First-principles data

We ran DFT (r2SCAN) on Sc6Cu2Ag [Immm] and found that its resistivity times mean free path along worst axis is 33.4 ×10⁻¹⁶ Ω m² and its spin polarisation of current is -4 %. When N on O's site in Ba7Zr(BO3)6 [R-3] (site 18f at 0.04 0.15 0.38, in the growth that favours it most) is calculated with r2SCAN with HSE06 band edges, the formation energy with Fermi level at valence band top (charge +1) is 1.59 eV, the formation energy with Fermi level at valence band top (charge 0) is 2.32 eV and the formation energy with Fermi level at valence band top (charge -1) is 4.45 eV. When monoclinic Li$_{3}$PmTb$_{2}$Se$_{6}$ [C2/m] is calculated with r2SCAN shifted to the HSE06 gap (remark: 4f levels left out), the calculated onset above band gap is 1.09 eV, the onset of direct absorption at 10 per μm is 3.41 eV, the direct absorption at 589 nm is 0.00 per μm and the efficiency of an ideal solar cell 0.5 μm thick by direct absorption is 1.4 %. We ran DFT (r2SCAN) on TaMn4Al [F-43m] and found that its formation energy is -0.1 eV per atom. When orthorhombic BiF$_{3}$ [Imm2] is calculated with r2SCAN+rVV10, the hole mass (along a) is 1.1 m_e, the hole mass (along b) is 2.0 m_e and the hole mass (along c) is 11 m_e. We ran SevenNet-0 (machine-learned potential) on Hg8SSe7 [P3m1] and found that its elastic constant C44 is 7.96 GPa, its Poisson's ratio (Hill average) is 0.401, its longitudinal speed of sound in a polycrystal is 2.696 km/s, its transverse speed of sound in a polycrystal is 1.096 km/s and its elastic Debye temperature is 118.4 K. We ran DFT (r2SCAN) on rhombohedral SrIrGaSn [R3m] and found that its resistivity times mean free path along worst axis is 19.5 ×10⁻¹⁶ Ω m². When monoclinic Rb$_{2}$CdP$_{2}$O$_{7}$ [P2$_{1}$/c] is calculated with DFT (r2SCAN), the hole mass (normal to the bc plane) is 5.9 m_e. We ran r2SCAN shifted to the HSE06 gap on RbPdF3 [Pm-3m] and found that its onset of direct absorption at 10 per μm is 4.04 eV, its direct absorption at 589 nm is 0.00 per μm and its efficiency of an ideal solar cell 0.5 μm thick by direct absorption is 0.0 %. We ran DFT (r2SCAN) on rhombohedral SrIn$_{2}$P$_{2}$ [R$\bar{3}$m] and found that its formation energy is -0.8 eV per atom. When Gd$_{2}$Zr$_{2}$O$_{7}$ pyrochlore is calculated with DFT (r2SCAN), the field gradient Vzz (Gd) is -19.6 ×10²¹ V/m², the field gradient's asymmetry (Gd) is 0.00, the quadrupole coupling size (Gd) is 602 MHz, the highest NQR line (Gd) is 301 MHz, the field gradient Vzz (Zr) is 15.6 ×10²¹ V/m² and the field gradient's asymmetry (Zr) is 0.00. When rhombohedral KScC2O6 [R-3] is calculated with hybrid DFT (HSE06), the electron effective mass is 1.09 electron masses.